Q: What does DFT (r2SCAN) give for tetragonal YCoF$_6$ [P4$_2$/mcm] (remark: another spin order may be lower)?
A: The net moment is 4.0 μB/formula unit.

Task: estimate the r2SCAN+rVV10 result for rhombohedral Zn$_5$Se$_4$S [R3m].
Answer: net moment 0.00 μB/formula unit

Task: estimate the r2SCAN+rVV10 result for I-Cu2WS4 [I-42m].
Answer: net moment 0.00 μB/formula unit

Q: What does DFT (r2SCAN) give for orthorhombic ZnBe$_3$Te$_4$ [I2$_1$2$_1$2$_1$]?
A: The net moment is 0.00 μB/formula unit.

Task: estimate the vdW-DF3-opt2 result for Ba2RhI2 [R-3m].
Answer: net moment 0.00 μB/formula unit

Task: estimate the DFT (r2SCAN) result for Co21Sn2B6 [Fm-3m].
Answer: net moment 26.80 μB/formula unit

Task: estimate the r2SCANh result for CdB2O4 [Aea2].
Answer: net moment 0.00 μB/formula unit

Q: What does r2SCAN+U give for CaFe4V2O12 [P63/mmc]?
A: The net moment is 0.00 μB/formula unit.

Task: estimate the DFT (r2SCAN) result for orthorhombic CuTaS$_3$ [Pnma].
Answer: net moment 0.00 μB/formula unit

Task: estimate the PBE+U result for tetragonal SrCaCo$_2$O$_4$ [I4/mmm] (remark: another spin order may be lower).
Answer: net moment 5.43 μB/formula unit

Q: What does DFT-PBE give for monoclinic CsCrCl$_4$ [C2/c]?
A: The net moment is 3.0 μB/formula unit.

Task: estimate the hybrid DFT (HSE06) result for tetragonal FeCo$_3$Ga$_2$ [P4/mmm].
Answer: net moment 6.71 μB/formula unit